Simulation summary

MnPd2F6 (Pnnm), transition: Néel
functional: r2SCAN+U fit to orders, Monte Carlo
Néel temperature from energy mapping: 283 K

CsVF3 (P63/mmc, No. 194), transition: Néel
functional: r2SCAN+U fit to orders, Monte Carlo
Néel temperature from energy mapping: 86 K

Cs2ZnCo2Te4 (P42/nnm, No. 134), transition: Néel
functional: r2SCAN+rVV10 fit to orders, Monte Carlo
Néel temperature from energy mapping: 198 K

LaNiO2(OH) (Pmc21, No. 26), transition: Néel
functional: r2SCAN+U fit to orders, Monte Carlo
Néel temperature from energy mapping: 173 K

AlVMo2O6 (R32, No. 155), transition: Néel
functional: r2SCAN+U fit to orders, Monte Carlo
Néel temperature from energy mapping: 882 K

K2NiF4-type potassium tetrafluorocobaltate(II)
functional: r2SCAN+U fit to orders, Monte Carlo
Néel temperature from energy mapping: 57 K
measured: Néel temperature 107 K